DFT results

[HSE06] TaPd6Te (space group P4/mmm), neutral Pd vacancy (next to 8 Pd and 4 Te), 32-atom cell, from the pure elements (remark: doubtful: it includes the strain energy of another functional's geometry): energy of formation = 0.80 eV
[MS-PBEl] cubic Co₃BSn (space group Pm3̄m), V_{Sn}⁰ center, 35-atom cell, from the pure elements (remark: doubtful: it includes the strain energy of another functional's geometry): energy of formation = 1.56 eV